Calculated properties

RbBiCdTe3 (P21/m) / r2SCAN+rVV10 / mean Bader effective charge Q_B of Rb: 0.80 e / mean Bader effective charge Q_B of Bi: 0.85 e / mean Bader effective charge Q_B of Cd: 0.53 e / mean Bader effective charge Q_B of Te: -0.73 e
La3Th2Ti2N8 (C2/m) / r2SCAN / mass density: 7.81 g cm⁻³ / E_coh: 6.50 eV atom⁻¹ / density of states at the Fermi level: 0.224 per eV per atom
C19H12BrN (P-1) / r2SCAN+rVV10 / atomic volume: 9.9 Å^3/atom
TiNiSi4 (R-3m) / PBEsol / formation energy from the elements: -0.43 eV atom⁻¹
MgZn4S5 (P3m1), N-for-S substitution, site 1a at 0 0 0.13 / r2SCAN with HSE06 band edges (remark: further charges may be stable) / E(0/-) - E_VBM: 0.57 eV / E_CBM - E(0/-): 2.88 eV
Sr3LaY2Te6 (C2/m) / r2SCAN+rVV10 / total DOS at the Fermi energy calculated with SOC: 0.46 per eV per atom
TiNiGa (P-62m) / r2SCAN / Ti 3d partial density of states at the Fermi level per eV per Ti atom: 0.77 / Ni 3d partial density of states at the Fermi level per eV per Ni atom: 0.37 / Ga 4s partial density of states at the Fermi level per eV per Ga atom: 0.014 / Ga 4p partial density of states at the Fermi level per eV per Ga atom: 0.095
NaBeP (P4/nmm) / PBEsol / mean high-frequency relative permittivity: 7.532 / direction-averaged n(0): 2.744
ThCd2Pb (P4/mmm) / r2SCAN / real dielectric function ε_1(633 nm): -10 / ε″(633 nm): 14
Rb3Cd2SnF9 (P-3m1) / r2SCAN / nearest-neighbour bond length d(Cd–F): 2.21 Å / nearest-neighbour bond length d(Sn–F): 2.33 Å / nearest-neighbour bond length d(Rb–F): 3.13 Å
Ba3TiTa2O9 (P-1) / r2SCAN+U / Ba 5d partial density of states at the Fermi level per eV per Ba atom: 0.003 / Ti 3d partial density of states at the Fermi level per eV per Ti atom: 0.38 / Ta 5d partial density of states at the Fermi level per eV per Ta atom: 0.037 / O 2p partial density of states at the Fermi level per eV per O atom: 0.006
Ba2AlNbO6 (Fm-3m), K-for-Ba substitution, in the growth that favours it most / r2SCAN with HSE06 band edges / defect formation energy at mid-gap: 0.26 eV
zinc-blende GeSi (F-43m), (111) surface, ending in Si over Ge, from the bulk band edges / HSE06 / surface electron affinity: 4.10 eV
ilmenite NaSbO3, at 600 K / r2SCAN / median speed of the phonons responsible for heat conduction along the easiest heat-flow direction: 2.9 km/s / median lifetime of the phonons responsible for heat conduction along the easiest heat-flow direction: 4.7 ps
HgMoO4 (I41/a), (123) facet / r2SCAN / valence band maximum below the vacuum level: 7.75 eV
CsICl4 (C2/c) / r2SCAN+rVV10 / main component V_zz of the EFG tensor at Cs: 3.96 ×10²¹ V/m² / (V_xx − V_yy)/V_zz at the Cs site: 0.69 / magnitude of e²qQ/h at the Cs site: 0.329 MHz / highest ν_NQR(Cs): 0.067 MHz / main component V_zz of the EFG tensor at I: -175 ×10²¹ V/m² / (V_xx − V_yy)/V_zz at the I site: 0.02